First-principles data

Calculations on NaBr(110) deposited on GeSb2Te4(0001) with r2SCAN+rVV10 yield a work per unit area to separate the interface into two free surfaces of 0.204 J m-2, a minimum distance across the interface d_min of 3.43 angstrom and a dipole potential step across the interface of 0.0695 eV.
Calculations on LaMg2(100) deposited on NaF(100) with r2SCAN+rVV10 (remark: this method failed a lab check: work of separation) yield a work per unit area to separate the interface into two free surfaces of 0.51 J m-2.
Calculations on TeO2(100) deposited on MgS(100) with r2SCAN+rVV10 yield a work per unit area to separate the interface into two free surfaces of 0.358 J m-2, a minimum distance across the interface d_min of 1.99 angstrom and a dipole potential step across the interface of -0.611 eV.
Calculations on TiN(100) deposited on Cu2HgGeS4(110) with r2SCAN+rVV10 (remark: this method failed a lab check: work of separation) yield a work per unit area to separate the interface into two free surfaces of 0.995 J m-2.
Calculations on Re(0001) deposited on monoclinic MoO2(10-1), fit 2 with r2SCAN+rVV10 yield a work per unit area to separate the interface into two free surfaces of 3.20 J m-2, a minimum distance across the interface d_min of 2.08 angstrom and a work function difference (Re minus MoO2) of 0.185 eV.
Calculations on Pnma MoO3(100) on P42/nmc ZrO2(100) with r2SCAN+rVV10 yield a work per unit area to separate the interface into two free surfaces of 0.584 J m-2, a minimum distance across the interface d_min of 2.28 angstrom and a dipole potential step across the interface of 0.576 eV.
Calculations on MoO2(010) (tugarinovite structure) with a Pt(111) overlayer with r2SCAN+rVV10 (remark: this method failed its lab check) yield a reversible work per unit area to separate the interface into two free surfaces of 0.96 J m-2, a min(W_sep, 2γ_metal) of 0.96 J m-2 and a wetting angle of 123 degrees.
With r2SCAN+rVV10, we obtain for AuSn(0001) deposited on Ag(111) a work per unit area to separate the interface into two free surfaces of 1.43 J m-2, a minimum distance across the interface d_min of 2.63 angstrom and a work function difference (AuSn minus Ag) of -0.355 eV.
With r2SCAN+rVV10, we obtain for Fm-3m CdF2(110) on I-42d AgAlS2(110), fit 3 a work per unit area to separate the interface into two free surfaces of 1.27 J m-2, a minimum distance across the interface d_min of 1.71 angstrom and a dipole potential step across the interface of -1.47 eV.
Calculations on MgTe2(100) deposited on SrS(100) with r2SCAN+rVV10 yield a work per unit area to separate the interface into two free surfaces of 0.33 J m-2, a minimum distance across the interface d_min of 3.01 angstrom and a dipole potential step across the interface of 0.82 eV.
Calculations on a stack of two LuPS4 monolayers with r2SCAN+rVV10 (remark: this method failed a lab check: work of separation) yield an energy per unit area required to separate the layers of 0.227 J m-2.
With r2SCAN+rVV10, we obtain for Zr5Ge3(0001) deposited on WS2(0001) (remark: this method failed a lab check: work of separation) a work per unit area to separate the interface into two free surfaces of 1.13 J m-2.
With r2SCAN+rVV10, we obtain for Sc-ended ScB2(0001) (aluminium diboride structure) with an In(101) overlayer a reversible work per unit area to separate the interface into two free surfaces of 2.33 J m-2, a min(W_sep, 2γ_metal) of 1.03 J m-2, a wetting angle of 0 degrees and a separation between the metal and substrate slabs of 2.53 angstrom.
Calculations on NiO(100) deposited on LaCuOS(001) with r2SCAN+rVV10 yield a work per unit area to separate the interface into two free surfaces of 1.29 J m-2, a minimum distance across the interface d_min of 2.08 angstrom and a dipole potential step across the interface of -0.499 eV.
Calculations on SrCu2O2(100) deposited on Rb2Se(111) with r2SCAN+rVV10 yield a work per unit area to separate the interface into two free surfaces of 0.70 J m-2, a minimum distance across the interface d_min of 2.22 angstrom and a dipole potential step across the interface of 1.70 eV.
Calculations on Ta4AlC3(0001) deposited on BiGaO3(001) with r2SCAN+rVV10 (remark: this method failed a lab check: work of separation) yield a work per unit area to separate the interface into two free surfaces of 2.25 J m-2.
With r2SCAN+rVV10, we obtain for rhombohedral InSe(0001) deposited on PbO(100) a work per unit area to separate the interface into two free surfaces of 0.28 J m-2, a minimum distance across the interface d_min of 3.75 angstrom and a dipole potential step across the interface of 0.23 eV.
With r2SCAN+rVV10, we obtain for PbF2(110) deposited on CaHI(001) a work per unit area to separate the interface into two free surfaces of 0.19 J m-2, a minimum distance across the interface d_min of 3.44 angstrom and a dipole potential step across the interface of -0.07 eV.
Calculations on rhombohedral GeTe(11-20) deposited on HfSiO4(100) with r2SCAN+rVV10 yield a work per unit area to separate the interface into two free surfaces of 0.70 J m-2, a minimum distance across the interface d_min of 2.05 angstrom and a dipole potential step across the interface of 0.13 eV.
With r2SCAN+rVV10, we obtain for Na2Se(111) deposited on cubic CdS(111)B, fit 3 a work per unit area to separate the interface into two free surfaces of 0.924 J m-2, a minimum distance across the interface d_min of 2.65 angstrom and a dipole potential step across the interface of -1.37 eV.
With r2SCAN+rVV10, we obtain for CrB4(101) deposited on BaMg2As2(0001) (remark: this method failed a lab check: work of separation) a work per unit area to separate the interface into two free surfaces of 1.17 J m-2.
Calculations on cubic ZnS(100) deposited on K2Se3(010) with r2SCAN+rVV10 yield a work per unit area to separate the interface into two free surfaces of 0.77 J m-2, a minimum distance across the interface d_min of 2.41 angstrom and a dipole potential step across the interface of 2.13 eV.
With r2SCAN+rVV10, we obtain for ZnO(11-20) deposited on SrMoO4(001) a work per unit area to separate the interface into two free surfaces of 1.31 J m-2, a minimum distance across the interface d_min of 2.02 angstrom and a dipole potential step across the interface of 0.357 eV.
Calculations on P63/m Si3N4(10-10) on Cmcm SnSe(010) with r2SCAN+rVV10 yield a work per unit area to separate the interface into two free surfaces of 1.25 J m-2, a minimum distance across the interface d_min of 2.23 angstrom and a dipole potential step across the interface of 2.43 eV.